crystal, space group, method, result
cesium silver indium chloride double perovskite, Fm3̄m, HSE06, conventional cell volume (40 atoms) 1193 Å³
Mg2NbN3, Cc, r2SCAN, conventional cell volume (24 atoms) 252.7 Å³
NbC, F-43m, PBE, conventional cell volume (8 atoms) 113.2 Å³
CuInSiTe₄, I4̄, HSE06, conventional cell volume 445.7 Å³; number of atoms in the cell 14; volume per atom 31.84 Å³